{"formula": "Ca3Hf2ZrN6", "sg": "C2/m", "case": "at 600 K", "xc": "r2SCAN meta-GGA", "lattice heat conductivity [W m-1 K-1]": 4.6, "isotopically pure κph [W m-1 K-1]": 4.6, "phonon thermal conductivity κph in grains of size 100 nm [W m-1 K-1]": 3.5, "lattice thermal diffusivity [mm²/s]": 1.5, "constant-volume heat capacity [MJ/(m³ K)]": 2.97, "heat-capacity-weighted anharmonic phonon linewidth as a percentage of frequency": 5.2}
{"formula": "MnSnTe2", "sg": "R-3m", "case": "for T = 300 K", "xc": "r²SCAN+rVV10", "remark": "metallic, and in good metals electrons carry most of the heat; the lattice part leaves out scattering by electrons, so may be too high", "a-axis phonon thermal conductivity κph [W m-1 K-1]": 1.6, "lattice thermal conductivity κl in the b direction [W m-1 K-1]": 1.6, "lattice thermal conductivity κl in the c direction [W m-1 K-1]": 1.9}
{"formula": "alpha-AgAlO2", "case": "for T = 600 K", "xc": "r2SCAN meta-GGA", "lattice heat conductivity [W m-1 K-1]": 18, "isotopically pure κph [W m-1 K-1]": 18, "phonon thermal conductivity κph in grains of size 100 nm [W m-1 K-1]": 14, "lattice thermal diffusivity [mm²/s]": 5.2, "constant-volume heat capacity [MJ/(m³ K)]": 3.45, "heat-capacity-weighted anharmonic phonon linewidth as a percentage of frequency": 2.1}
{"formula": "β-HgB4O7", "case": "for T = 300 K", "xc": "r2SCAN meta-GGA", "lattice heat conductivity [W m-1 K-1]": 7.2, "isotopically pure κph [W m-1 K-1]": 7.4, "phonon thermal conductivity κph in grains of size 100 nm [W m-1 K-1]": 5.9, "lattice thermal diffusivity [mm²/s]": 2.7, "constant-volume heat capacity [MJ/(m³ K)]": 2.61, "heat-capacity-weighted anharmonic phonon linewidth as a percentage of frequency": 1.2}
{"formula": "SnSi2S6", "sg": "C2/c", "case": "for T = 300 K", "xc": "r2SCAN meta-GGA", "lattice heat conductivity [W m-1 K-1]": 2.7, "isotopically pure κph [W m-1 K-1]": 2.7, "phonon thermal conductivity κph in grains of size 100 nm [W m-1 K-1]": 1.7, "lattice thermal diffusivity [mm²/s]": 1.8, "constant-volume heat capacity [MJ/(m³ K)]": 1.46, "heat-capacity-weighted anharmonic phonon linewidth as a percentage of frequency": 1.4}
{"formula": "Ni2HfGeO6", "sg": "R3", "case": "for T = 600 K", "xc": "r²SCAN+U", "lattice heat conductivity [W m-1 K-1]": 5.3, "isotopically pure κph [W m-1 K-1]": 5.4, "phonon thermal conductivity κph in grains of size 100 nm [W m-1 K-1]": 3.6, "lattice thermal diffusivity [mm²/s]": 1.4, "constant-volume heat capacity [MJ/(m³ K)]": 3.71, "heat-capacity-weighted anharmonic phonon linewidth as a percentage of frequency": 3.6}
{"formula": "NaLuP2S6", "sg": "P-1", "case": "at 300 K", "xc": "r2SCAN meta-GGA", "a-axis phonon thermal conductivity κph [W m-1 K-1]": 0.68, "lattice thermal conductivity κl in the b direction [W m-1 K-1]": 0.72, "lattice thermal conductivity κl in the c direction [W m-1 K-1]": 0.61}
{"formula": "CaMn3O(PO4)3", "sg": "P21/m", "case": "for T = 300 K", "xc": "r²SCAN+U", "a-axis phonon thermal conductivity κph [W m-1 K-1]": 1.3, "lattice thermal conductivity κl in the b direction [W m-1 K-1]": 3.2, "lattice thermal conductivity κl in the c direction [W m-1 K-1]": 1.5}
{"formula": "Ba3Sn2O7", "sg": "I4/mmm", "case": "for T = 300 K", "xc": "r2SCAN meta-GGA", "lattice heat conductivity [W m-1 K-1]": 5.3, "isotopically pure κph [W m-1 K-1]": 5.3, "phonon thermal conductivity κph in grains of size 100 nm [W m-1 K-1]": 3.5, "lattice thermal diffusivity [mm²/s]": 2.3, "constant-volume heat capacity [MJ/(m³ K)]": 2.25, "heat-capacity-weighted anharmonic phonon linewidth as a percentage of frequency": 2.3}
{"formula": "Ag4MnGe2S7", "sg": "Cc", "case": "for T = 300 K", "xc": "r2SCAN meta-GGA", "a-axis phonon thermal conductivity κph [W m-1 K-1]": 0.40, "lattice thermal conductivity κl in the b direction [W m-1 K-1]": 0.31, "lattice thermal conductivity κl in the c direction [W m-1 K-1]": 0.37}
{"formula": "SrGeOSe2", "sg": "P212121", "case": "for T = 600 K", "xc": "r2SCAN meta-GGA", "a-axis phonon thermal conductivity κph [W m-1 K-1]": 0.83, "lattice thermal conductivity κl in the b direction [W m-1 K-1]": 0.52, "lattice thermal conductivity κl in the c direction [W m-1 K-1]": 0.53}
{"formula": "TiP2S6", "sg": "Fdd2", "case": "for T = 300 K", "xc": "r2SCAN meta-GGA", "a-axis phonon thermal conductivity κph [W m-1 K-1]": 1.4, "lattice thermal conductivity κl in the b direction [W m-1 K-1]": 3.1, "lattice thermal conductivity κl in the c direction [W m-1 K-1]": 3.6}
{"formula": "BaLa2CoS5", "sg": "I4/mcm", "case": "for T = 300 K", "xc": "r2SCAN meta-GGA", "lattice heat conductivity [W m-1 K-1]": 1.5, "isotopically pure κph [W m-1 K-1]": 1.5, "phonon thermal conductivity κph in grains of size 100 nm [W m-1 K-1]": 1.2, "lattice thermal diffusivity [mm²/s]": 0.94, "constant-volume heat capacity [MJ/(m³ K)]": 1.61, "heat-capacity-weighted anharmonic phonon linewidth as a percentage of frequency": 3.0}
{"formula": "AuSiAs", "sg": "C2", "case": "at 300 K", "xc": "r2SCAN meta-GGA", "a-axis phonon thermal conductivity κph [W m-1 K-1]": 20, "lattice thermal conductivity κl in the b direction [W m-1 K-1]": 29, "lattice thermal conductivity κl in the c direction [W m-1 K-1]": 31}
{"formula": "stannite Cu2ZnSiS4", "sg": "I-42m", "case": "for T = 300 K", "xc": "r2SCAN meta-GGA", "a-axis phonon thermal conductivity κph [W m-1 K-1]": 8.0, "lattice thermal conductivity κl in the b direction [W m-1 K-1]": 8.0, "lattice thermal conductivity κl in the c direction [W m-1 K-1]": 7.0}
{"formula": "KTbGeS4", "sg": "P21", "case": "at 600 K", "xc": "r²SCAN+rVV10", "lattice heat conductivity [W m-1 K-1]": 0.65, "isotopically pure κph [W m-1 K-1]": 0.65, "phonon thermal conductivity κph in grains of size 100 nm [W m-1 K-1]": 0.58, "lattice thermal diffusivity [mm²/s]": 0.40, "constant-volume heat capacity [MJ/(m³ K)]": 1.63, "heat-capacity-weighted anharmonic phonon linewidth as a percentage of frequency": 6.9}